Calculated properties

When a defect pair of a Zr vacancy and a substitutional Si impurity at the Hf site in ordered Hf0.5Zr0.5O2 in Pc (ordered alloy phase) is calculated with r2SCAN meta-GGA (remark: the host may rearrange around Si_Hf–v_Zr(-1); Si_Hf–v_Zr can rearrange into a lower defect), the metastable double acceptor level (-/2-) above Ev is 1.29 eV.
We ran HSE06 hybrid DFT on a defect pair of a substitutional O impurity at the As site and a substitutional O impurity at the As site in aluminium arsenide (remark: the host may rearrange around O_As–O_As(0)) and found that its metastable donor level (+/0) above Ev is 0.49 eV and its metastable donor level (+/0) below Ec is 1.60 eV.
We ran r2SCAN meta-GGA on a defect pair of a substitutional N impurity at the O site and a substitutional Al impurity at the Ga site in monoclinic indium gallium zinc oxide in P2/m (ordered alloy phase) (remark: Al_Ga–N_O(+4) has rearranged away from the named sites; Al_Ga–N_O(+4) may not be converged) and found that its metastable transition level (4+/3+) above Ev is 0.25 eV.
We ran r2SCAN meta-GGA on a defect pair of a substitutional Zn impurity at the Al site and a substitutional C impurity at the Al site in α-aluminum(III) oxide in R-3c (remark: C_Al–Zn_Al(-6) has rearranged away from the named sites; the host may rearrange around C_Al–Zn_Al(-6); C_Al–Zn_Al(-6) may not be converged) and found that its metastable transition level (5-/6-) above Ev is 5.53 eV.
We ran HSE06 hybrid DFT on a defect pair of a substitutional N impurity at the O site and a substitutional N impurity at the O site in A-type lanthanum sesquioxide (remark: a level of N_O–N_O may be missing) and found that its metastable acceptor level (0/-) above Ev is 3.28 eV, its metastable acceptor level (0/-) below Ec is 2.03 eV, its metastable double acceptor level (-/2-) above Ev is 2.46 eV and its metastable double acceptor level (-/2-) below Ec is 2.85 eV.
When a defect pair of a H interstitial defect and a H interstitial defect in wurtzite beryllium monoxide in P63mc is calculated with HSE06 hybrid DFT, the metastable double acceptor level (-/2-) above Ev is 5.26 eV and the metastable double acceptor level (-/2-) below Ec is 4.31 eV.
When a defect pair of a substitutional Mg impurity at the Sc site and a substitutional F impurity at the O site in cubic scandium sesquioxide is calculated with PBE0, the metastable acceptor level (0/-) above Ev is 6.00 eV.
We ran HSE06 hybrid DFT on a vacancy of O next to a vacancy of O in wurtzite ZnO in P63mc (remark: v_O–v_O(+4) may not be converged) and found that its metastable transition level (4+/3+) above Ev is 1.08 eV and its metastable transition level (4+/3+) below Ec is 1.45 eV.
When a defect pair of a substitutional Sr impurity at the Hf site and a substitutional Sn impurity at the Hf site in monoclinic hafnium(IV) oxide is calculated with r2SCAN meta-GGA (remark: some electrons of Sn_Hf–Sr_Hf(-4) may be the host's own), the metastable transition level (3-/4-) above Ev is 3.88 eV.
When a substitutional Ga impurity at the P site in indium monophosphide is calculated with HSE06 hybrid DFT, the metastable transition level (4+/3+) above Ev is 0.31 eV and the metastable transition level (4+/3+) below Ec is 1.04 eV.
We ran r2SCAN meta-GGA on N on O's site next to Ta on Zr's site in monoclinic ZrO2 in P21/c and found that its metastable transition level (5+/4+) above Ev is 0.63 eV, its metastable transition level (4+/3+) above Ev is 0.19 eV, its metastable triple donor level (3+/2+) above Ev is 1.07 eV, its metastable double donor level (2+/+) above Ev is 0.76 eV and its metastable donor level (+/0) above Ev is 0.64 eV.
When a defect pair of a substitutional Be impurity at the Ga site and a substitutional As impurity at the N site in gallium mononitride is calculated with r2SCAN meta-GGA (remark: As_N–Be_Ga(+4) can rearrange into a lower defect; As_N–Be_Ga(+4) has rearranged away from the named sites; As_N–Be_Ga(+4) may not be converged; As_N–Be_Ga can rearrange into a lower defect), the metastable transition level (4+/3+) above Ev is -0.21 eV.